Simulation summary

Q: What does r2SCAN meta-GGA give for Zr2(PO4)2(SeO4) (space group Cc)?
A: The electron effective mass is 1.80 m0.

Q: What does r2SCAN meta-GGA give for ordered AlAs0.8Sb0.2 (space group Imm2)?
A: The electron effective mass is 0.32 m0.